DFT results

tetragonal Ce2MgCu2 (space group P4/mbm) by r2SCAN (remark: the magnetic order is undecided) => total spin moment 0.00 μB per formula unit
orthorhombic BaMg3O4 (space group Pmmn) by r2SCAN => total spin moment per formula unit 0.00 μB